1. tetragonal Sr2CoCr2O6 (space group I4/mmm): PBE+U unit cell volume (22 atoms) 284.5 Å³, volume per atom 12.93 Å³
2. hexagonal chromium dinitride (space group P-6m2): r2SCAN unit cell volume (3 atoms) 23.34 Å³